Calculated properties

1. TaSrO3 (No. 62), calculated at 600 K: r²SCAN (remark: metallic, and in good metals electrons carry most of the heat; the lattice part leaves out scattering by electrons, so may be too high) a-axis lattice thermal conductivity of a single 100 nm grain 2.8 W/(m K), phonon thermal conductivity in the b direction inside one 100 nm grain 3.0 W/(m K), lattice thermal conductivity κL of an individual 100 nm crystallite along the c axis 2.8 W/(m K)
2. PrBi2O4Br (P4/mmm), electrons: HSE highest power factor normalised by the relaxation time at 300 K 2.4 ×10¹⁰ W/(m K² s), highest power factor normalised by the relaxation time at 600 K 6.9 ×10¹⁰ W/(m K² s), highest power factor normalised by the relaxation time at 900 K 13 ×10¹⁰ W/(m K² s)